Calculated properties

We ran rVV10 on the Al2CaGa2 (100) surface (P4/nmm) (4.3 Å film) (remark: doubtful) and found that its density of states within about 0.2 eV of the Fermi level is 0.412 states/eV per atom.
We ran LDA on As4Ca2Ir3 (P4mm) and found that its density of states within about 0.2 eV of the Fermi level is 0.387 states/eV per atom.
We ran HSE on Al3Nb2Pt (Cmmm) and found that its density of states within about 0.2 eV of the Fermi level is 0.217 states/eV per atom, its shear modulus (Hill average) is 84.27 GPa, its Young's modulus (Hill average) is 216.8 GPa, its Poisson's ratio (Hill average) is 0.286, its longitudinal speed of sound in a polycrystal is 5.902 km/s and its transverse speed of sound in a polycrystal is 3.229 km/s.
We ran GGA-PBEsol on AlInY4Zn2 (R-3m) and found that its density of states within about 0.2 eV of the Fermi level is 0.663 states/eV per atom, its shear modulus (Hill average) is 39.42 GPa, its Young's modulus (Hill average) is 98.95 GPa, its elastic constant C11 is 133.7 GPa, its elastic constant C12 is 40.25 GPa and its elastic constant C13 is 28.65 GPa.
We ran rSCAN on D019 Ti3In (P63/mmc) and found that its density of states within about 0.2 eV of the Fermi level is 0.888 states/eV per atom.
When Cu5GaZn4 (P4/mmm) (on the lattice of Cu5Zn4Sn) is calculated with r²SCAN, the density of states within about 0.2 eV of the Fermi level is 0.247 states/eV per atom.
We ran GGA-PBEsol on the (110) surface of OsAl (Pm-3m) (6.4 Å film) and found that its density of states within about 0.2 eV of the Fermi level is 0.995 states/eV per atom.
When BaSr (Pmmn) is calculated with r²SCAN, the density of states within about 0.2 eV of the Fermi level is 1.433 states/eV per atom, the mean Fermi velocity is 2.099 10⁵ m/s, the Drude plasma energy (mean over directions) is 1.747 eV and the resistivity times mean free path, ρλ (mean over directions) is 40.97 10⁻¹⁶ Ω m².